First-principles data

CaErO(BO<sub>3</sub>) (Pnma, #62) by r2SCAN meta-GGA => c-axis hole effective mass 1.3 mₑ, hole mass along the a-axis 4.3 mₑ, effective hole mass parallel to b 7.2 mₑ
K<sub>3</sub>Mn<sub>2</sub>PaSe<sub>6</sub> (C2/m, #12) by r2SCAN+rVV10 => effective mass of holes in a direction inclined at 16° to [10−1] 3.6 mₑ, effective hole mass parallel to b 5.6 mₑ, effective mass of holes in a direction inclined at 8° to [101] 13 mₑ
MnV<sub>2</sub>O<sub>6</sub> (C2/m, #12) by r2SCAN+U => hole effective mass at 20° from the c axis 5.8 mₑ, effective hole mass parallel to b 6.8 mₑ, effective mass of holes in a direction inclined at 8° to [101] 11 mₑ
Ba<sub>5</sub>Sn<sub>2</sub>P<sub>6</sub> (Pbam, #55) by r2SCAN+rVV10 => c-axis hole effective mass 0.26 mₑ, effective hole mass parallel to b 4.0 mₑ, hole mass along the a-axis 4.6 mₑ
K<sub>3</sub>ErBi<sub>2</sub>Te<sub>6</sub> (C2/m, #12) by r2SCAN+rVV10 => hole mass along the a-axis 0.63 mₑ, effective hole mass parallel to b 0.65 mₑ, effective mass of holes along c* 13 mₑ
C<sub>9</sub>H<sub>14</sub>Br<sub>5</sub>Cu<sub>2</sub>N (P-1, #2) by r2SCAN+rVV10 => effective mass of holes in a direction inclined at 2° to [1−1−1] 2.4 mₑ
K2UBr4F2 (C2/m) by r2SCAN+U => effective hole mass parallel to b 2.5 mₑ, effective mass of holes in a direction inclined at 29° to [101] 4.0 mₑ, effective mass of holes in a direction inclined at 10° to [10−1] 7.7 mₑ
CsNaRe<sub>2</sub>O<sub>8</sub> (P-3m1, #164) by r2SCAN meta-GGA => hole effective mass m<sub>h</sub>* in the (001) plane 5.4 mₑ, c-axis hole effective mass 37 mₑ
CsDyS<sub>2</sub> (P6<sub>3</sub>/mmc, #194) by r2SCAN+rVV10 => hole effective mass m<sub>h</sub>* in the (001) plane 0.86 mₑ, c-axis hole effective mass 11 mₑ
maricite NaMnPO<sub>4</sub> (Pnma, #62) by r2SCAN+U => hole mass along the a-axis 2.8 mₑ, effective hole mass parallel to b 7.8 mₑ, c-axis hole effective mass 11 mₑ
Gd3(BO3)S3 (P-1) by r2SCAN meta-GGA => effective mass of holes in a direction inclined at 12° to [101] 0.67 mₑ, hole effective mass at 30° from the a axis 1.3 mₑ, hole effective mass at 2° from the b axis 2.8 mₑ
Cs<sub>4</sub>PuF<sub>7</sub> (C2/m, #12) by r2SCAN meta-GGA => effective hole mass parallel to b 46 mₑ